Simulation summary

Formula, Symmetry, Theory, Result
O6 P1 Sr1 V1, P21/c, r²SCAN, enthalpy of formation -2.82 eV atom⁻¹
ordered Zr2In0.5Al0.5, C2/m, r²SCAN, elastic stiffness constant C44 67.8 GPa; elastic stiffness constant C55 59.7 GPa; elastic stiffness constant C66 57.0 GPa; elastic stiffness constant C15 -33.0 GPa; elastic stiffness constant C25 -6.4 GPa; elastic stiffness constant C35 28.9 GPa